AlAu [No. 129]
functional: r2SCAN
cell volume (Z = 2): 67.01 Å³
volume per atom: 16.75 Å³

Mo₄Ti₅ [No. 164]
functional: HSE06
volume of the conventional unit cell (9 atoms): 143.8 Å³

Ti₁₅RhS₃₂ [No. 160]
functional: r2SCAN
unit-cell volume (hexagonal axes, Z = 3): 2809 Å³

Zn₉Cu₄Y₁₁ [No. 65]
functional: r2SCAN
volume of the conventional unit cell (Z = 2): 1031 Å³